Computed values

Sc₂Zr₃N₄ [P-3m1, no. 164]
functional: DFT-r2SCAN
elongation of the equilibrium morphology: 1.06
flatness of the equilibrium crystal habit: 1
Wulff area fraction of the main facet family: 92 %
surface energy weighted by Wulff facet area fractions: 1.48 J/m²
formation energy of a 5 nm nanoparticle: -1.677 eV atom⁻¹
sphericity of the Wulff shape: 0.82